DFT results

r²SCAN predicts that Gd3 N1 O1 Te2 (space group Pnma) has an electrons per atom (filled shells, N 2p) of 4.0, a band centre from the valence band top (filled shells, N 2p) of -1.88 eV, an electrons per atom (filled shells, Te 5s) of 1.7, a band centre from the valence band top (filled shells, Te 5s) of -10.46 eV, an electrons per atom (filled shells, Te 5p) of 4.6 and a band centre from the valence band top (filled shells, Te 5p) of -1.98 eV.

r2SCAN+rVV10 predicts that C₇H₁₂AgNO₃S (space group C2) has an energy above hull of 154 meV/atom, a cohesive energy of 4.41 eV/atom and a density of 2.00 g/cm³.

r²SCAN gives the Sr-Ag-In compound Sr₂Ag₃In₂ (space group Cmcm) an elastic constant (C44) of 15.5 GPa, an elastic constant (C55) of 31.4 GPa and an elastic constant (C66) of 10.7 GPa.

r²SCAN gives the (011) facet of Sr-Ir-In compound SrIrIn₆ (space group Pmma) (Sr (out of SrIn₂) termination above In, In, 2 In (out of SrIn₂) and Ir) a tensile surface stress averaged over directions of 0.9 N/m.

r2SCAN with hybrid band edges gives amorphous Mg₀.₅Ta₀.₅O₁.₀₇N₀.₄₆ in contact with GaN (remark: a learned potential made the glass) a hole barrier of 0.168 eV.

r²SCAN predicts that BaNb8O14 (space group Pbam) has a net magnetic moment of 0.0 μB per atom.

r²SCAN gives Ti₀.₅₇Cu₀.₃₃B₀.₁ glass (remark: a learned potential made the glass) a density of 5.790 g/cm³, a mean coordination of 12.073, a mean bond length of 2.708 Å and a formation energy of -0.067 eV/atom.

r2SCAN + spin-orbit coupling predicts that electrons in alpha-NaOH (space group Cmcm) has a highest power factor over relaxation time (300 K) of 3.0 ×10¹⁰ W/(m K² s), a highest power factor over relaxation time (600 K) of 8.2 ×10¹⁰ W/(m K² s) and a highest power factor over relaxation time (900 K) of 15 ×10¹⁰ W/(m K² s).